r²SCAN predicts that V3In2Sn5 in #64 has a calculated band-gap energy of 0.0 eV.
evGW0@r²SCAN predicts that Ga2Se2Te in I41md (+1.5% biaxial strain in the (001) plane) has a calculated band-gap energy of 3.2 eV.
HSE06 predicts that Hg3BeTe4 in #215 has a calculated band-gap energy of 0.9 eV.
HSE06 predicts that Ge2Bi2S5 in #164 has a calculated band-gap energy of 1.0 eV.
r²SCANh predicts that chalcopyrite CuInSe2 has a calculated band-gap energy of 0.6 eV. Experimentally, it has a band gap of 1.05 eV (chalcopyrite, direct).
r²SCAN+rVV10 gives CaLa2Bi9 in #123 a calculated band-gap energy of 0.0 eV.
r²SCAN+rVV10 predicts that CH5Br3SZn in P1 has a calculated band-gap energy of 4.0 eV.
r²SCAN predicts that LaPdAuZn in #160 has a calculated band-gap energy of 0.0 eV.
r²SCAN predicts that Gd2O3 in #166 has a calculated band-gap energy of 3.9 eV. Experiment gives Gd2O3 (Ia-3) a band gap of 5.5 eV.
HSE06 gives HfNbMo3 in R3m a calculated band-gap energy of 0.0 eV.
HSE06 gives LaAg3Ga in Cm a calculated band-gap energy of 0.0 eV.
HSE06 gives Li2In2Se3Te in #5 (in the Li2Ga2Se3Te lattice) a calculated band-gap energy of 2.6 eV.
PBE+U gives BaMnF4 in #36 a calculated band-gap energy of 4.3 eV.
LDA gives WNb2Ge2Si4 in #12 (+3% uniaxial deformation along [001]) a calculated band-gap energy of 0.0 eV.
HSE06 predicts that Ti3Cu4 in #139 (biaxially strained by +2% in the (001) plane, cell otherwise fixed) has a calculated band-gap energy of 0.0 eV.
HSEsol gives chalcopyrite CdSnP2 (biaxially strained by -3% in the (001) plane) a calculated band-gap energy of 1.2 eV. Experimentally, unstrained CdSnP2 (chalcopyrite, I-42d) has a band gap of 1.15 eV.
r²SCAN gives orthorhombic In2W3O12 a calculated band-gap energy of 5.1 eV.
HSE06 predicts that RbCsSc2Te4 in P-6m2 has a calculated band-gap energy of 1.7 eV.
HSE06 predicts that Th4GeSe2S in #10 has a calculated band-gap energy of 0.0 eV.
r²SCAN gives Pd2PtAu in #123 a calculated band-gap energy of 0.0 eV.
r²SCAN+U gives PbIn2UBr8 in #2 a calculated band-gap energy of 1.2 eV.
r²SCAN gives PtCu5Zn6 in #71 (remark: doubtful: it relaxed to a cell whose proportions differ from the given one's by over 8%) a calculated band-gap energy of 0.0 eV.
PBEsol predicts that Al4NAs2Sb in I-4 (on the lattice of Ga4NAs2Sb) has a calculated band-gap energy of 0.0 eV.
HSE06 predicts that ScPt2In in #194 has a calculated band-gap energy of 0.0 eV.